At the HSE level, B3AlN4 (Cm) shows a volume of the conventional unit cell of 116.5 Å³ and a number of atoms in the cell of 16.
At the GGA-PBEsol level, Au4NF (I-4m2, No. 119) shows a volume of the conventional unit cell of 197.5 Å³ and a number of formula units Z of 2.
According to PET-OMAD-S (machine-learned potential), GeSi7C8 (F-43m, No. 216) has a unit cell volume of 674.0 Å³, a number of formula units Z of 4 and a volume per atom of 10.53 Å³.
According to MACE-MPA-0 (machine-learned potential), Ag2CoAlS4 (C2, No. 5) has a volume of the unit cell (16 atoms) of 338.1 Å³.
At the r²SCAN level, Sr2FeWO6 (P21/c) shows a unit cell volume (20 atoms) of 247.4 Å³ and a volume per atom of 12.37 Å³.
At the MACE-MPA-0 (machine-learned potential) level, Co4Pt3 (I4/mmm, No. 139) shows a conventional cell volume of 184.9 Å³ and a number of atoms in the cell of 14.
At the r2SCAN+rVV10 level, Bi3GeS6 (Cmc2_1, No. 36) shows a unit cell volume (40 atoms) of 1002 Å³ and a volume per atom of 25.06 Å³.
At the PET-MAD-S 1.6+D3(BJ) (machine-learned potential) level, AgCuAl2Se4 (I-4, No. 82) shows a volume of the conventional unit cell of 362.6 Å³ and a number of formula units Z of 2.
According to PET-OMAD-S (machine-learned potential), Mg2ZrTiS6 (R3, No. 146) has a volume of the conventional unit cell (hexagonal axes) of 589.6 Å³, a number of formula units Z of 3 and a volume per atom of 19.65 Å³.
According to GGA-PBEsol, Fe2SiGe (P4/mmm, No. 123) has a unit cell volume of 44.24 Å³ and a number of formula units Z of 1.
According to vdW-DF2, AcAg2BSe2S2 (C2) has a unit cell volume of 382.9 Å³ and a number of formula units Z of 2.
According to r²SCAN, Cs3KEu4Mo8O32 (F222) has a conventional cell volume (192 atoms) of 3105 Å³.
According to GGA-PBE, wurtzite GaP has a volume of the unit cell of 84.10 Å³, a number of formula units Z of 2 and a volume per atom of 21.03 Å³.
According to r²SCAN, Sc3HfSi8 (Pmm2, No. 25) has a conventional cell volume (12 atoms) of 199.8 Å³ and a volume per atom of 16.65 Å³.
At the HSE level, InGa3N3Sb (Pm) shows a cell volume of 144.5 Å³ and a number of atoms in the cell of 8.
According to DFT-LDA, CuTiSn (P6_3mc, No. 186) has a cell volume V (Z = 2) of 95.09 Å³.